Calculated properties

## orthorhombic VMo2 (Cmcm)
r²SCAN results
electric field gradient (EFG) V_zz at vanadium nuclei: -0.39 ×10²¹ V/m²
(V_xx − V_yy)/V_zz at the V site: 0.92
V NQCC (absolute value): 0.491 MHz
highest NQR transition frequency for V: 0.096 MHz

## hexagonal VSi2
r²SCAN results
electric field gradient (EFG) V_zz at vanadium nuclei: -2.54 ×10²¹ V/m²
(V_xx − V_yy)/V_zz at the V site: 0.16
V NQCC (absolute value): 3.19 MHz
highest NQR transition frequency for V: 0.682 MHz
electric field gradient (EFG) V_zz at silicon nuclei: -1.93 ×10²¹ V/m²
(V_xx − V_yy)/V_zz at the Si site: 0.32

## trigonal KTlWF6 (P-31c)
r2SCAN+U results
electric field gradient (EFG) V_zz at potassium nuclei: 1.54 ×10²¹ V/m²
(V_xx − V_yy)/V_zz at the K site: 0.00
K NQCC (absolute value): 2.24 MHz
highest NQR transition frequency for K: 1.12 MHz
electric field gradient (EFG) V_zz at thallium nuclei: 4.76 ×10²¹ V/m²
(V_xx − V_yy)/V_zz at the Tl site: 0.00

## monoclinic Rb2Pu2TiSe6 (C2/m)
r2SCAN+rVV10 results
electric field gradient (EFG) V_zz at rubidium nuclei: -4.88 ×10²¹ V/m²
(V_xx − V_yy)/V_zz at the Rb site: 0.27
Rb NQCC (absolute value): 15.7 MHz
highest NQR transition frequency for Rb: 7.97 MHz
electric field gradient (EFG) V_zz at titanium nuclei: 0.97 ×10²¹ V/m²
(V_xx − V_yy)/V_zz at the Ti site: 0.92

## Ba8Sb (I4/mmm)
r²SCAN results
electric field gradient (EFG) V_zz at antimony nuclei: -15.0 ×10²¹ V/m²
(V_xx − V_yy)/V_zz at the Sb site: 0.07
Sb NQCC (absolute value): 197 MHz
highest NQR transition frequency for Sb: 59.1 MHz

## rhombohedral Li3Y3ZrTe8 (R-3m)
r2SCAN+rVV10 results
electric field gradient (EFG) V_zz at zirconium nuclei: -1.62 ×10²¹ V/m²
(V_xx − V_yy)/V_zz at the Zr site: 0.00
Zr NQCC (absolute value): 6.91 MHz
highest NQR transition frequency for Zr: 2.07 MHz

## hexagonal Zr3Cu3Al2 (P-62m)
r²SCAN results
electric field gradient (EFG) V_zz at zirconium nuclei: -5.36 ×10²¹ V/m²
(V_xx − V_yy)/V_zz at the Zr site: 0.78
Zr NQCC (absolute value): 22.8 MHz
highest NQR transition frequency for Zr: 6.26 MHz
electric field gradient (EFG) V_zz at copper nuclei: 0.95 ×10²¹ V/m²
(V_xx − V_yy)/V_zz at the Cu site: 0.96

## Fe5Rh6Cu (Cmmm)
r²SCAN results
electric field gradient (EFG) V_zz at copper nuclei: 0.31 ×10²¹ V/m²
(V_xx − V_yy)/V_zz at the Cu site: 0.40
Cu NQCC (absolute value): 1.65 MHz
highest NQR transition frequency for Cu: 0.846 MHz

## orthorhombic NbGa (Cmcm)
r²SCAN results
electric field gradient (EFG) V_zz at niobium nuclei: 2.46 ×10²¹ V/m²
(V_xx − V_yy)/V_zz at the Nb site: 0.09
Nb NQCC (absolute value): 19.0 MHz
highest NQR transition frequency for Nb: 3.17 MHz
electric field gradient (EFG) V_zz at gallium nuclei: -0.67 ×10²¹ V/m²
(V_xx − V_yy)/V_zz at the Ga site: 0.50

## monoclinic Y6CoRh2 (P2_1/c)
r²SCAN results
electric field gradient (EFG) V_zz at cobalt nuclei: 1.90 ×10²¹ V/m²
(V_xx − V_yy)/V_zz at the Co site: 0.36
Co NQCC (absolute value): 19.3 MHz
highest NQR transition frequency for Co: 4.09 MHz
electric field gradient (EFG) V_zz at rhodium nuclei: -7.36 ×10²¹ V/m²
(V_xx − V_yy)/V_zz at the Rh site: 0.87

## cubic Cr6GaAl (Pm-3)
r²SCAN results
electric field gradient (EFG) V_zz at chromium nuclei: -0.69 ×10²¹ V/m²
(V_xx − V_yy)/V_zz at the Cr site: 0.77
Cr NQCC (absolute value): 2.49 MHz
highest NQR transition frequency for Cr: 1.36 MHz
electric field gradient (EFG) V_zz at gallium nuclei: 2.69 ×10²¹ V/m²
(V_xx − V_yy)/V_zz at the Ga site: 0.00

## Co4Ni5 (I4/m)
r²SCAN results
electric field gradient (EFG) V_zz at cobalt nuclei: -3.96 ×10²¹ V/m²
(V_xx − V_yy)/V_zz at the Co site: 0.87
Co NQCC (absolute value): 40.3 MHz
highest NQR transition frequency for Co: 7.92 MHz

## tetragonal MgNi9Sb2 (P4/mmm)
r²SCAN results
electric field gradient (EFG) V_zz at magnesium nuclei: 0.24 ×10²¹ V/m²
(V_xx − V_yy)/V_zz at the Mg site: 0.00
Mg NQCC (absolute value): 1.17 MHz
highest NQR transition frequency for Mg: 0.350 MHz
electric field gradient (EFG) V_zz at antimony nuclei: 2.13 ×10²¹ V/m²
(V_xx − V_yy)/V_zz at the Sb site: 0.00

## Mn3Ni (P4/mmm)
r²SCAN results
electric field gradient (EFG) V_zz at nickel nuclei: -2.90 ×10²¹ V/m²
(V_xx − V_yy)/V_zz at the Ni site: 0.05
Ni NQCC (absolute value): 11.4 MHz
highest NQR transition frequency for Ni: 5.69 MHz

## hexagonal Ti3Al (P6_3/mmc)
r²SCAN results
electric field gradient (EFG) V_zz at titanium nuclei: -2.08 ×10²¹ V/m²
(V_xx − V_yy)/V_zz at the Ti site: 0.00
Ti NQCC (absolute value): 12.4 MHz
highest NQR transition frequency for Ti: 2.66 MHz
electric field gradient (EFG) V_zz at aluminum nuclei: -0.01 ×10²¹ V/m²

## monoclinic Tl3Pb2PaS6 (C2/m)
r2SCAN+rVV10 results
electric field gradient (EFG) V_zz at lead nuclei: -2.22 ×10²¹ V/m²
(V_xx − V_yy)/V_zz at the Pb site: 0.30
electric field gradient (EFG) V_zz at protactinium nuclei: 4.95 ×10²¹ V/m²
(V_xx − V_yy)/V_zz at the Pa site: 0.91